DFT results

compound, space group, method, remark, result
glassy SiCaAlOx (Si:Ca:Al = 56:32:12), -, r2SCAN+rVV10, a learned potential made the glass, ⟨Z*⟩ of Al 2.66 e; ⟨Z*⟩ of Ca 2.35 e; ⟨Z*⟩ of O -1.72 e; ⟨Z*⟩ of Si 3.06 e
YRh5, "P6/mmm, no. 191", r2SCAN, -, bulk elastic modulus 198 GPa